Computed values

Crystal & Symmetry & System & Functional & Result \\
\hline
Mg3Se2S & Cc & Br on Se's site, site 4a at 0.38 0.08 0.13 & r2SCAN+rVV10 with HSE06 band edges & (+1/0) charge transition level above the VBM 3.77 eV; (+1/0) charge transition level below the CBM 0.08 eV \\
Sr2PtCu & P21/m & - & r2SCAN meta-GGA & C46 0.0 GPa \\